{"formula": "Pt₂InAs", "sg": "Pmn2₁, #31", "xc": "PET-OMAD-S (machine-learned potential)", "unit cell volume [Å³]": 141.9, "number of atoms in the cell": 8}
{"formula": "KHf₂S₄", "sg": "Pnma, #62", "xc": "r2SCAN", "unit cell volume (Z = 4) [Å³]": 605.9}
{"formula": "NbNiSi", "sg": "F4̄3m, #216", "xc": "SevenNet-0 (machine-learned potential)", "unit cell volume [Å³]": 181.5, "number of atoms in the cell": 12}
{"formula": "FeB-type LaSi", "xc": "LAK", "unit cell volume [Å³]": 212.5, "number of formula units Z": 4}
{"formula": "Cu₂ZnIn₂Se₅", "sg": "Cm, #8", "xc": "PBEsol", "unit cell volume [Å³]": 474.8, "number of atoms in the cell": 20, "volume per atom [Å³]": 23.74}
{"formula": "ZrNi₄Ag", "sg": "F4̄3m, #216", "xc": "r2SCAN+SOC", "unit cell volume (Z = 4) [Å³]": 311.3}
{"formula": "U₃ON₂S₃", "sg": "Pmmn, #59", "xc": "r2SCAN+rVV10", "unit cell volume [Å³]": 286.9, "number of atoms in the cell": 18, "volume per atom [Å³]": 15.94}
{"formula": "RbLiCdO₂", "sg": "C2/m, #12", "xc": "r2SCAN", "unit cell volume [Å³]": 324.6, "number of atoms in the cell": 20, "volume per atom [Å³]": 16.23}
{"formula": "wurtzite AlSb", "xc": "SevenNet-0 (machine-learned potential)", "unit cell volume [Å³]": 121.0, "number of formula units Z": 2}
{"formula": "PaIrS4", "sg": "Cccm", "xc": "r2SCAN", "unit cell volume [Å³]": 536.2, "number of formula units Z": 4}
{"formula": "RbKNaP", "sg": "P6₃mc, #186", "xc": "PET-MAD-S 1.6 (machine-learned potential)", "unit cell volume (Z = 2) [Å³]": 260.0}
{"formula": "MgSc₂Ni", "sg": "P4/mmm, #123", "xc": "HSE06", "unit cell volume [Å³]": 79.18, "number of atoms in the cell": 4, "volume per atom [Å³]": 19.79}
{"formula": "Pt₅Cu₂Ga", "sg": "Pbam, #55", "xc": "PBEsol", "unit cell volume (Z = 2) [Å³]": 224.0}
{"formula": "BaZn2Ge2", "sg": "I4/mmm", "xc": "r2SCAN+rVV10", "unit cell volume (Z = 2) [Å³]": 212.6}
{"formula": "Sr4H4BrCl3", "sg": "I4mm", "xc": "PBEsol", "unit cell volume [Å³]": 465.4, "number of atoms in the cell": 24}
{"formula": "NbTaN₂", "sg": "P3̄m1, #164", "xc": "PBEsol", "unit cell volume [Å³]": 42.49, "number of formula units Z": 1}